DFT results

TcZr2Si2 (space group P4/mbm, No. 127) was studied in r²SCAN (remark: the magnetic order is undecided), where its net magnetic moment equals 0.23 μB/formula unit. Co2GdGe2 (space group I4/mmm, No. 139) was studied in r²SCAN, where its net magnetic moment equals 0.00 μB/formula unit. NiSiTe (space group P213) was studied in r2SCAN+rVV10, where its net magnetic moment equals 0.00 μB/formula unit. CrCs4Te4 (space group I-42m, No. 121) was studied in HSE03 (remark: another spin order may be lower), where its net magnetic moment equals 2.00 μB/formula unit. V2AgO6 (space group P-1, No. 2) was studied in HSE (remark: the magnetic order is undecided), where its net magnetic moment equals 1.00 μB/formula unit. Within r²SCAN, Ru2FeTa3 (space group Cmmm, No. 65) (remark: the magnetic order is undecided) is found to have a net magnetic moment of 2.09 μB/formula unit. FeOBr (space group Pmmn, No. 59) was studied in r2SCAN+rVV10, where its net magnetic moment equals 0.00 μB/formula unit. Ti4CrC4 (space group I4/m) was studied in r²SCAN, where its net magnetic moment equals 0.00 μB/formula unit.